Simulation summary

compound; symmetry; case; theory; remark; result
double perovskite Ba2TmNbO6; -; substitutional La on the Ba site; r2SCAN with HSE06 band edges; further charges may be stable; "ZPL (h⁺ capture at q = 0) 4.02 eV; structural relaxation energy after a defect of charge 0 captures a hole 0.86 eV; ⟨ħω⟩ (h⁺ capture, initial q = 0) 77 meV; HR factor S, lower limit (h⁺ capture, charge state 0) 11.1; classical barrier for nonradiative hole capture in charge state 0 2.93 eV; PL band maximum ħω_max for radiative capture of a VBM hole in charge state 0 3.17 eV"
trigonal GeO2 (10-10)/orthorhombic BaSiN2 (010) interface; -; -; r2SCAN+rVV10; -; "work of separation 1.08 J m⁻²; closest atomic contact across the interface 2.46 Å; interface dipole potential 3.74 eV"
AcCrSbO6; Cc; -; r2SCAN+U; -; magnetic moment 0.0 μB per atom
Mg4Pd4Si3; C2/c, No. 15; -; r2SCAN; -; "first-neighbor distance r(Pd–Si) 2.36 Å; first-neighbor distance r(Mg–Si) 2.77 Å"